First-principles data

crystal	symmetry	functional	result
12R-lead iodide	R-3m	r2SCAN+rVV10	unit cell volume (hexagonal axes) 763.7 Å³; number of atoms in the cell 18; volume per atom 42.43 Å³
HgZnTe2	P3m1	Stillinger-Weber (force field)	conventional cell volume 123.5 Å³; number of formula units Z 1; volume per atom 30.88 Å³
sodium sulfite (Na<sub>2</sub>SO<sub>3</sub>)	P-3	HSEsol	conventional cell volume 153.8 Å³; number of atoms in the cell 12; volume per atom 12.82 Å³
C<sub>12</sub>H<sub>8</sub>FeN<sub>10</sub>	C2/m	r2SCAN+rVV10	cell volume (62 atoms) 686.3 Å³
aluminum vanadate (AlVO<sub>4</sub>)	Cc	r2SCAN meta-GGA	unit cell volume 489.6 Å³; number of atoms in the cell 24
GaInSr	P3m1	BEEF-vdW	conventional cell volume (Z = 1) 91.35 Å³; volume per atom 30.45 Å³
Mo<sub>3</sub>Ru<sub>2</sub>	R-3m	MACE-MPA-0 (machine-learned potential)	unit cell volume (hexagonal axes) 229.5 Å³; number of atoms in the cell 15
CoGdPb<sub>5</sub>	P4/mmm	DFT (PBEsol)	unit cell volume 177.9 Å³; number of formula units Z 1; volume per atom 25.41 Å³
Cl<sub>8</sub>InPaTl<sub>2</sub>	P2/m	r2SCAN+rVV10	unit-cell volume (12 atoms) 391.0 Å³
GaInP<sub>2</sub>	Cm	DFT-LDA	volume of the unit cell 355.4 Å³; number of formula units Z 4
FrRbKNaOBr2	Imm2	r2SCAN meta-GGA	unit cell volume (Z = 2) 458.5 Å³; volume per atom 32.75 Å³
c-silicon	-	r2SCAN meta-GGA	unit cell volume 161.0 Å³; number of atoms in the cell 8